DFT results

Ir3Co4 [R3m], +2% uniaxial strain along [1-100]
functional: DFT (PBEsol)
calculated band gap: 0.00 eV

V2MoAu [P4/nmm]
functional: DFT (r2SCAN)
resistivity times mean free path along worst axis: 20.3 ×10⁻¹⁶ Ω m²

Ba4AuZn3 [Pmm2]
functional: DFT (r2SCAN)
electrons per atom (filled shells, Ba 5p): 6.0
band centre from the Fermi level (filled shells, Ba 5p): -14.33 eV
electrons per atom (filled shells, Au 5d): 9.8
band centre from the Fermi level (filled shells, Au 5d): -4.57 eV
electrons per atom (filled shells, Zn 3d): 10
band centre from the Fermi level (filled shells, Zn 3d): -7.24 eV

Y2MoO5 [Pnma], at 600 K
functional: r2SCAN+U
frequency below which heat is carried (50%): 82 cm-1
frequency below which heat is carried (90%): 205 cm-1

amorphous Hf0.8Ca0.2O1.8 on 4H-SiC
functional: r2SCAN with hybrid band edges
remark: a learned potential made the glass
hole barrier: 2.389 eV

P63/mmc Tc(10-10) on Fm-3m PbS(100)
functional: r2SCAN+rVV10
shortest distance across: 2.30 Å
interface dipole: 0.40 eV

Li3Rh2PuS6 [C2/m]
functional: DFT (r2SCAN)
distance to the next valence band of its spin: 0.25 eV

La2SiP [C2/m], temperature: 300
functional: DFT (r2SCAN)
share of the heat-carrying phonons' scattering that is by four-phonon collisions at 300 K by the Boltzmann equation in r2SCAN: 5.2 %
free path beyond which half of the heat is carried at 300 K by the Boltzmann equation in r2SCAN: 53.4 nm

Ba4AsPO [Cmcm]
functional: r2SCAN+rVV10
energy above hull: 8 meV/atom
cohesive energy: 4.38 eV/atom
density: 4.99 g/cm³

Pr2Zr2O5Se2 [I4/mmm]
functional: hybrid DFT (HSE06)
remark: 4f levels left out
calculated band gap: 2.79 eV

Y2I3 [C2/m]
functional: r2SCAN+rVV10
elastic constant (C11): 22.1 GPa
elastic constant (C12): 8.0 GPa
elastic constant (C13): 8.9 GPa
elastic constant (C22): 59.1 GPa
elastic constant (C23): 9.5 GPa
elastic constant (C33): 24.1 GPa

In7Te [Fm-3m], neutral nitrogen interstitial, 32-atom cell
functional: DFT (PBEsol)
density of states within about 0.4 eV of the Fermi level: 0.458 states/eV per atom

Ba2P2S6 [P2_1/c], substitutional chlorine impurity at the sulfur site, site 4e at 0.14 0.21 0.96, in the growth that favours it most
functional: r2SCAN+rVV10 with HSE06 band edges
formation energy with Fermi level at valence band top (charge +1): -0.59 eV
formation energy with Fermi level at valence band top (charge 0): 1.38 eV
formation energy with Fermi level at valence band top (charge -1): 3.60 eV

Cs2PaF7 [C2/c]
functional: DFT (r2SCAN)
highest polar longitudinal frequency: 539 cm-1

AuSb2Xe2F12 [P-1]
functional: hybrid DFT (HSE06)
calculated least direct gap: 2.16 eV
calculated band gap with spin-orbit coupling: 2.07 eV

VPt6Ga [P4/mmm]
functional: DFT (r2SCAN)
nearest neighbours (Pt–Pt): 2.73 Å
nearest neighbours (V–Pt): 2.73 Å
nearest neighbours (Pt–Ga): 2.76 Å